Formula & Symmetry & System & Functional & Remark & Result \\
\hline
ordered Hg0.75Cd0.25Te & Pmn21, no. 31 & electrons as charge carriers & r2SCAN + spin-orbit coupling & The undoped crystal's own electrons and holes change the coefficient by 10 μV/K or more up to 10¹⁸ per cm³ at 300 K, up to 10¹⁸ at 600 K and up to 10¹⁹ at 900 K, and the second set's often at heavier doping and lower temperature too. Those values hang on the gap, and on giving electrons and holes the same relaxation time. r2SCAN can close a real gap & Seebeck coefficient at 600 K (doping 1e+18 per cm³) -81 μV/K; Seebeck coefficient at 600 K (doping 1e+19 per cm³) -81 μV/K \\
Ga2Al4O9 & P-3c1 & holes & r2SCAN + spin-orbit coupling & - & Seebeck coefficient at 600 K (doping 1e+18 per cm³) 810 μV/K; Seebeck coefficient at 600 K (doping 1e+19 per cm³) 612 μV/K; Seebeck coefficient at 600 K (doping 1e+20 per cm³) 414 μV/K; Seebeck coefficient at 600 K (doping 1e+21 per cm³) 219 μV/K \\